First-principles data

Nb2Ru3Ir3 [Pmmm]
functional: r2SCAN meta-GGA
electric field gradient Vzz at Nb: 0.76 ×10²¹ V/m²
asymmetry parameter of the electric field gradient at Nb: 0.79
magnitude of the Nb quadrupole coupling constant: 5.89 MHz
highest Nb NQR frequency: 0.930 MHz

LiCeSn2Br8 [P2/m]
functional: r2SCAN+U
ΔHf: -1.4 eV atom⁻¹

Ra3In2O5Br2 [I4/mmm]
functional: r2SCAN + SOC
bandgap (r2SCAN, SOC included): 1.69 eV

InAl3AsSb3 [R3m]
functional: DFT (PBEsol)
remark: without LO-TO splitting
highest-frequency Γ mode without LO–TO splitting: 352 1/cm

Ca3AgZn8 [R3m]
functional: r2SCAN meta-GGA
ΔHf: -0.2 eV atom⁻¹

Lu2Se [P63/mmc], spin polarization neglected
functional: r2SCAN meta-GGA
mean atomic volume: 26 Å3/atom

C6H8CdCl2N2 [P21/m]
functional: r2SCAN+rVV10
mean Bader atomic volume of nitrogen: 13.5 Å³
mean Bader atomic volume of hydrogen: 5.3 Å³
mean Bader atomic volume of cadmium: 15.6 Å³
mean Bader atomic volume of carbon: 10.4 Å³
mean Bader atomic volume of chlorine: 32.1 Å³

cubic CsHgCl3 [Pm-3m]
functional: r2SCAN+rVV10
cesium 5p occupation number per atom: 6.0
centre of gravity of the occupied Cs 5p states with respect to the Fermi energy: -6.72 eV
mercury 5d occupation number per atom: 10
centre of gravity of the occupied Hg 5d states with respect to the Fermi energy: -5.81 eV
chlorine 3p occupation number per atom: 5.7
centre of gravity of the occupied Cl 3p states with respect to the Fermi energy: -1.95 eV

ZnAl2SeTe3 [P1]
functional: MACE-MPA-0 (machine-learned potential)
mean atomic volume: 30 Å3/atom

GaGeS3 [C2/m]
functional: r2SCAN+rVV10
electron effective mass me* along the b direction: 0.21 m_0
electron effective mass along an axis tilted 22 degrees from [101]: 0.65 m_0
electron effective mass along an axis tilted 2 degrees from [10−1]: 1.6 m_0

P41212 tellurium dioxide (101) on R-3m RbSmSe2(10-14)
functional: r2SCAN+rVV10 with HSE06 band edges
remark: 4f levels left out
barrier height for holes going from TeO2 to RbSmSe2: -1.89 eV
barrier height for electrons going from RbSmSe2 to TeO2: -0.281 eV

AgRhSe2 [R-3m]
functional: r2SCAN + SOC
remark: The undoped crystal's own electrons and holes change the coefficient by 10 μV/K or more up to 10¹⁸ per cm³ at 300 K, up to 10²⁰ at 600 K and up to 10²⁰ at 900 K, and the second set's often at heavier doping and lower temperature too. Those values, of which some even have their sign reversed, hang on the gap, and on giving electrons and holes the same relaxation time. r2SCAN usually makes a gap too narrow. HSE06 gives these bands a gap of 0.70 eV
σa/τ (undoped, 300 K): 0.011 ×10¹⁸ per Ω m s
σa/τ (undoped, 600 K): 0.63 ×10¹⁸ per Ω m s
σa/τ (undoped, 900 K): 3.1 ×10¹⁸ per Ω m s
relaxation-time-normalized electrical conductivity of the undoped crystal parallel to the c axis at 300 K: 0.014 ×10¹⁸ per Ω m s
relaxation-time-normalized electrical conductivity of the undoped crystal parallel to the c axis at 600 K: 0.81 ×10¹⁸ per Ω m s
relaxation-time-normalized electrical conductivity of the undoped crystal parallel to the c axis at 900 K: 3.8 ×10¹⁸ per Ω m s